First-principles data

| crystal | symmetry | functional | remark | total spin moment per formula unit [μB] |
|---|---|---|---|---|
| MoFe3Al6Si2 | C222 | r²SCAN | - | 0.00 |
| rhombohedral MoVZr2 | R-3m | LDA | - | 0.00 |
| monoclinic RbAuO4H4 | C2/m | r2SCAN+rVV10 | - | 0.00 |
| triclinic Nb3RbO2N4 | P-1 | r2SCAN+rVV10 | - | 0.00 |
| rhombohedral Fe3Pt2Mn3 | R-3m | HISS | not the ground state; doubtful: the run may have ended in a false, metastable or unconverged electronic or spin state | 18.26 |
| monoclinic BiK3O4 | P2/c | r²SCAN | - | 0.00 |
| tetragonal AlAuZn2Te4 | I-42m | r2SCAN+rVV10 | - | 0.00 |
| cubic Ac3SbTe3 | P213 | r2SCAN+rVV10 | - | 0.00 |
| tetragonal MoSrBa2O6 | I4/m | r²SCAN | - | 0.00 |
| tetragonal GaRu2Ge | P4/mmm | r²SCAN | - | 0.00 |
| Zr63Cu | Im-3m | r²SCAN | the magnetic order is undecided | 1.49 |
| orthorhombic VPtRbF6 | Imma | PBE+U | - | 0.00 |